Computed values

CuZn$_2$AlSe$_4$ (space group I-42m); DFT (r2SCAN); change of the gap with temperature near 300 K at a fixed lattice, with r2SCAN's phonons: -0.241 meV/K